First-principles data

| formula | symmetry | system | theory | largest moment of an atom by PBEsol+U+V [μB] |
|---|---|---|---|---|
| SrNi4O8 | R-3m | element: Ni | PBEsol+U+V (U and V by linear response) | 1.68 |